First-principles data

According to HSEsol, TlF [Fm$\bar{3}$m, no. 225] has a unit cell volume (Z = 4) of 169.5 Å³. According to SevenNet-l3i5 (machine-learned potential), In$_{3}$BiSb$_{4}$O$_{12}$ [P1, no. 1] has a unit-cell volume of 383.1 Å³ and a number of atoms in the cell of 20. According to GGA-PBEsol, Ba$_{2}$SiS$_{2}$Se$_{2}$ [P2$_{1}$/m, no. 11] has a unit cell volume of 386.7 Å³ and a number of formula units Z of 2. According to GGA-PBEsol, NaLi2LaP2 [P-3m1] has a unit cell volume of 112.5 Å³, a number of formula units Z of 1 and a volume per atom of 18.76 Å³. At the GGA-PBEsol level, Au4InAgSn6 [P3m1] shows a volume of the unit cell of 281.6 Å³ and a number of formula units Z of 1. At the LDA level, Hg$_{4}$Se$_{3}$S [P$\bar{4}$3m, no. 215] shows a unit cell volume (8 atoms) of 218.1 Å³ and a volume per atom of 27.27 Å³. According to r²SCAN, HfAu$_{3}$ [I4/mmm, no. 139] has a volume of the conventional unit cell (Z = 2) of 144.3 Å³. According to HSE, Ga$_{4}$AlPSb$_{4}$ [R3m, no. 160] has a volume of the unit cell (hexagonal axes, 30 atoms) of 818.1 Å³. According to revTPSS, SrMg$_{3}$SiN$_{4}$ [I4$_{1}$/a, no. 88] has a volume of the unit cell (144 atoms) of 1816 Å³. According to GGA-PBE, RbSbCl$_{6}$ [C2/c, no. 15] has a cell volume (32 atoms) of 1156 Å³. At the MACE-MPA-0 (machine-learned potential) level, DyIrSi$_{3}$ [I4mm, no. 107] shows a conventional cell volume (10 atoms) of 173.0 Å³. According to GGA-PBE, 4H-SiC [P6$_{3}$mc, no. 186] has a volume of the conventional unit cell of 83.79 Å³ and a number of atoms in the cell of 8.